## SbTl3 [No. 221]
PBEsol+U results
cell volume: 114.5 Å³
number of formula units Z: 1

## Au2HgS2 [No. 4]
r²SCAN results
unit-cell volume (Z = 4): 472.8 Å³
volume per atom: 23.64 Å³

## Er2Mg [No. 139]
r²SCAN results
remark: doubtful
cell volume (Z = 2): 172.7 Å³
volume per atom: 28.78 Å³

## Ba5SbP2 [No. 140]
r2SCAN+rVV10 results
volume of the unit cell (Z = 4): 1200 Å³
volume per atom: 37.51 Å³

## LiAlS2 [I-42d]
LDA results
cell volume V: 304.7 Å³
number of atoms in the cell: 16

## CoCaBaN2 [No. 12]
r²SCAN results
cell volume V: 383.3 Å³
number of atoms in the cell: 20

## Ca6SeTe2S3 [No. 5]
HSE06 results
cell volume V: 642.7 Å³
number of formula units Z: 2
volume per atom: 26.78 Å³

## GaMo5C2 [No. 71]
r²SCAN results
cell volume V (Z = 2): 205.9 Å³

## Mg2LaHgP3 [P63/mmc]
PET-MAD-S 1.6 (machine-learned potential) results
unit cell volume (14 atoms): 337.6 Å³

## alpha-NaS [P-62m]
LDA results
conventional cell volume (12 atoms): 252.0 Å³

## Ti2ZrHfO8 [No. 89]
r2SCAN+rVV10 results
unit cell volume: 124.5 Å³
number of formula units Z: 1

## Cs2CaGeCl6 [Fm-3m]
HSE12 results
cell volume V: 1248 Å³
number of atoms in the cell: 40